[r2SCAN shifted to the HSE06 gap] RbSb2O4(PO4) [#15]: refractive index at 589 nm (at 32° from a) = 1.74, refractive index at 589 nm (at 26° from c) = 1.75, refractive index at 589 nm (along b) = 1.76
[GGA-PBEsol] Hf2Ni3CuAl2 [#156]: density of states within about 0.2 eV of the Fermi level = 0.470 states/eV per atom
[HSE] CoSiGe [#127], superlattice with a 1 + 1 repeat: density of states within about 0.4 eV of the Fermi level = 0.250 states/eV per atom
[r²SCAN] SnGeO4 [#109]: rms displacement along one axis at 298 K (Sn) = 0.054 Å, rms displacement along one axis at 298 K (Ge) = 0.057 Å, rms displacement along one axis at 298 K (O) = 0.070 Å
[r²SCAN] ScAlIrO6 [#163]: formation energy = -2.27 eV per atom
[r2SCAN+U+rVV10] LiTi3Cl8 [Cm]: nearest neighbours (Ti–Cl) = 2.45 Å, nearest neighbours (Li–Cl) = 2.49 Å
[GGA-PBEsol] In2Al5As4P3 [#160]: volume = 23.2 Å³ per atom
[r²SCAN] Ni7Rh [#225]: formation energy = 0.01 eV per atom
[r2SCAN+U+rVV10] Rb2LiNiCl6 [#164]: spin polarisation of current = 100 %
[r2SCAN+rVV10] Ba3OS2(10-12) [#164], Ba-terminated, with S beneath, from the bulk band edges: surface electron affinity = 1.90 eV
[r²SCAN] Y2MgRu3 [#194]: interband ε2 (3 eV) = 16, interband ε2 (5 eV) = 7.2
[r²SCAN] Li2CdGeSe3Te [#8]: formation energy = -0.82 eV per atom
[r2SCAN+rVV10 with HSE06 band edges] C9H7AgN2 [#4], O at the N position (O_N), on the 2a site, fractional coordinates 0.02, 0.51, 0.29: zero phonon line (hole capture at charge 0) = 1.99 eV, relaxation energy (hole capture at charge 0) = 0.34 eV, mean phonon energy (hole capture at charge 0) = 120 meV, classical barrier to nonradiative capture (hole capture at charge 0) = 1.99 eV, emission peak if radiative (hole capture at charge 0) = 1.65 eV, emission width at 300 K (hole capture at charge 0) = 0.48 eV
[r²SCAN] Mg2NiIr [Fm-3m]: states at the Fermi level per eV per atom of its element (Ni 3d) = 0.58, states at the Fermi level per eV per atom of its element (Ir 5d) = 0.50
[HSE] stannite CuZn2GaSe4 [#121], Li at the Zn position (Li_Zn): transition level above valence band (0/-1) = 0.06 eV, transition level below conduction band (0/-1) = 1.74 eV
[rVV10] HHgCl3 [#2]: lowest optical phonon at the zone centre (negative if imaginary) = 20.37 cm⁻¹
[r2SCAN with HSE06 band edges] SrBi6O4(PO4)4 [#2], Bi antisite on the Sr site (Bi_Sr), at the allowed chemical potentials that minimize its formation energy: formation energy with Fermi level in mid gap = -1.11 eV
[HSE] La2PdIrIn4 [#38]: formation energy = -0.77 eV per atom
[r²SCAN] Sr3Ca7Au4 [#12]: volume = 33.0 Å³ per atom
[r²SCAN] Zr2Mn3Ir [#166]: resistivity times mean free path along worst axis = 14.0 ×10⁻¹⁶ Ω m², spin polarisation of current = 16 %
[r²SCAN] Ti8Mo2Fe [C2/m]: resistivity times mean free path along worst axis = 26.5 ×10⁻¹⁶ Ω m², spin polarisation of current = 14 %
[the study of a defect (r2SCAN, along one configuration coordinate)] red zinc diphosphide, Si at the P position (Si_P): room-temperature width of the acceptor's emission band = 0.23 eV, defect's Huang-Rhys factor = 4.6
[HSE] sulvanite-type copper tantalum sulfide [#215], W at the Ta position (W_Ta): transition level above valence band (+1/0) = 1.67 eV, transition level below conduction band (+1/0) = 1.25 eV, transition level above valence band (0/-1) = 2.65 eV, transition level below conduction band (0/-1) = 0.27 eV
[r²SCAN] SrPb4Se4S [#71]: volume = 29.2 Å³ per atom